Al2AuTi [P4/mmm]
functional: r2SCAN meta-GGA
shear elastic modulus: 75.6 GPa
Young's modulus of elasticity: 192 GPa
Poisson ratio: 0.27
density ρ: 7.89 g/cm³
bulk modulus: 137 GPa
universal anisotropy index A^U: 0.08

AuIn3Te5 [C222]
functional: r2SCAN+rVV10
shear elastic modulus: 15 GPa
Young's modulus of elasticity: 39 GPa

LaAgPb [P63mc]
functional: r2SCAN meta-GGA
shear elastic modulus: 34.5 GPa
Young's modulus of elasticity: 87.5 GPa
Poisson ratio: 0.27
density ρ: 9.10 g/cm³
bulk modulus: 61.1 GPa
universal anisotropy index A^U: 0.21

sodium hexanitroiridate(III) [R-3m]
functional: r2SCAN meta-GGA
shear elastic modulus: 18.1 GPa
Young's modulus of elasticity: 46.9 GPa
Poisson ratio: 0.29
density ρ: 3.33 g/cm³
bulk modulus: 38.0 GPa
universal anisotropy index A^U: 0.76

Ni6PtRu [P4/mmm]
functional: r2SCAN meta-GGA
shear elastic modulus: 95.3 GPa
Young's modulus of elasticity: 250 GPa
Poisson ratio: 0.31
density ρ: 11.4 g/cm³
bulk modulus: 220 GPa
universal anisotropy index A^U: 0.73

B4HoV [Pbam]
functional: r2SCAN meta-GGA
shear elastic modulus: 208 GPa
Young's modulus of elasticity: 475 GPa
Poisson ratio: 0.14
density ρ: 7.26 g/cm³
bulk modulus: 218 GPa
universal anisotropy index A^U: 0.16

La3MgC4 [C2/m]
functional: r2SCAN meta-GGA
shear elastic modulus: 42.5 GPa
Young's modulus of elasticity: 107 GPa
Poisson ratio: 0.26
density ρ: 5.68 g/cm³
bulk modulus: 72.3 GPa

Er2S3 [Pnma]
functional: r2SCAN meta-GGA
shear elastic modulus: 47.8 GPa
Young's modulus of elasticity: 122 GPa
Poisson ratio: 0.27
density ρ: 6.85 g/cm³
bulk modulus: 87.2 GPa
universal anisotropy index A^U: 0.28
measured: Er2S3 (P21/m): density 6.05 g/cm³

Ba3CoN3 [P63/m]
functional: r2SCAN meta-GGA
shear elastic modulus: 18.8 GPa
Young's modulus of elasticity: 47.9 GPa
Poisson ratio: 0.27
density ρ: 5.34 g/cm³
bulk modulus: 29.9 GPa
universal anisotropy index A^U: 0.71

Ag2Al7Y3 [R-3m]
functional: r2SCAN meta-GGA
shear elastic modulus: 63.0 GPa
Young's modulus of elasticity: 154 GPa
Poisson ratio: 0.22
density ρ: 4.80 g/cm³
bulk modulus: 91.9 GPa
universal anisotropy index A^U: 0.03

V6CrGe [Amm2]
functional: r2SCAN meta-GGA
shear elastic modulus: 60.7 GPa
Young's modulus of elasticity: 165 GPa
Poisson ratio: 0.36
density ρ: 6.87 g/cm³
bulk modulus: 203 GPa
universal anisotropy index A^U: 0.28

Al9LaPd2 [I41/amd]
functional: r2SCAN meta-GGA
shear elastic modulus: 43.3 GPa
Young's modulus of elasticity: 114 GPa
Poisson ratio: 0.31
density ρ: 4.79 g/cm³
bulk modulus: 101 GPa
universal anisotropy index A^U: 0.49